r2SCAN + SOC predicts that p-type transport in K2UGeO6 in P42/m has a Seebeck coefficient α for a doping density of 1e+18/cm³ at 300 K of 658 uV/K, a Seebeck coefficient α for a doping density of 1e+19/cm³ at 300 K of 460 uV/K, a Seebeck coefficient α for a doping density of 1e+20/cm³ at 300 K of 266 uV/K and a Seebeck coefficient α for a doping density of 1e+21/cm³ at 300 K of 102 uV/K.

r2SCAN + SOC gives Y3MnAu5 in R-3 a magnetocrystalline anisotropy energy per unit volume of 0.70 MJ/m³ and a magnetic anisotropy ΔE of 0.83 meV per magnetic atom.

r2SCAN meta-GGA predicts that BeMg4S4Te in R3m has a calculated direct gap E_g,dir of 1.697 eV.

r2SCAN meta-GGA predicts that Y2CoZn2 in C2/m has an yttrium 4d density of states at the Fermi energy per eV per yttrium atom of 0.82, a cobalt 3d density of states at the Fermi energy per eV per cobalt atom of 0.51 and a zinc 3d density of states at the Fermi energy per eV per zinc atom of 0.010.

r2SCAN+rVV10 predicts that ordered Sn0.5Ge0.5Se in P21/m has a tin 5s density of states at the Fermi energy per eV per tin atom of 0.00, a tin 5p density of states at the Fermi energy per eV per tin atom of 0.002, a germanium 4s density of states at the Fermi energy per eV per germanium atom of 0.00, a germanium 4p density of states at the Fermi energy per eV per germanium atom of 0.003 and a selenium 4p density of states at the Fermi energy per eV per selenium atom of 0.001.

r2SCAN meta-GGA gives AuIn2PuO8 in C2/m a m*_DOS (electrons) of 7.6 mₑ, an effective density of states in the conduction band at 300 K of 5.3e+20 cm⁻³, an energy of the next same-spin conduction band above the lowest conduction band of 0.08 eV, an effective mass of holes of 3.6 mₑ, a m_h* (DOS) of 5.6 mₑ and an effective density of states at the valence band edge at 300 K of 3.3e+20 cm⁻³.

r2SCAN+U+rVV10 gives CsMnPuI6 in P312 a total magnetic moment per atom of 0.0 μB per atom.

r2SCAN+U gives Zn2Ti2O5 in P2/m a volumetric mass density of 4.88 g/cc, an energy above the convex hull of competing phases of 276 meV per atom and a density of states at the Fermi level of 0.20 per eV per atom.

r2SCAN meta-GGA gives VWPd4 in P4/mmm a magnitude of the V spin magnetic moment with spin-orbit coupling of 1.62 μ_B.

r2SCAN meta-GGA gives LaNb6Sn6 in Immm a lanthanum 5d density of states at the Fermi energy per eV per lanthanum atom of 0.12, a lanthanum 4f density of states at the Fermi energy per eV per lanthanum atom of 0.055, a niobium 4d density of states at the Fermi energy per eV per niobium atom of 0.44, a tin 5s density of states at the Fermi energy per eV per tin atom of 0.017 and a tin 5p density of states at the Fermi energy per eV per tin atom of 0.16.

phonons at Γ and the response to a field (r2SCAN+rVV10) predicts that In4Se3 in Pnnm has a relative permittivity ε_r (static, AMSET input) of 27.3 and an effective PO phonon energy ħω_PO of 15 meV.

r2SCAN+rVV10 gives an I41md TaAs(001)/P3121 GeO2(10-11) stack a shortest nearest-neighbor distance across the interface of 2.13 Å.

r2SCAN meta-GGA predicts that a (0001) slab of SrTh3N4 in R-3m has a vacuum work function of 3.0 eV.

HSE06 hybrid DFT predicts that Ca2Pd2Si in Immm has a calculated VBM–CBM gap of 0.0 eV.

r2SCAN meta-GGA gives shandite-type Ni3Pb2Se2 an interband ε_2 at 3 eV of 12 and an interband ε_2 at 5 eV of 9.7.

r2SCAN meta-GGA gives Zr2Sb in I4/mmm a transition temperature T_c calculated with μ* set to 0.10 of 0.68 K and a transition temperature T_c calculated with μ* set to 0.16 of 0.11 K.